DFT results

Mn2CoPo3 in P63/mcm by r2SCAN → magnetization μ_0M (r2SCAN) 0.00 T
HfMnCoAl intermetallic in P4/nmm by r2SCAN → magnetization μ_0M (r2SCAN) 0.34 T
rhodium cobalt antimonide (Rh2CoSb) in I4/mmm by r2SCAN → magnetization μ_0M (r2SCAN) 0.44 T, anisotropy field μ0H_A (self-consistent r2SCAN) 5.2 T, upper bound on the magnetic energy product calculated self-consistently with r²SCAN 39 kJ/m³, κ (magnetic hardness, r2SCAN, self-consistent) 2.41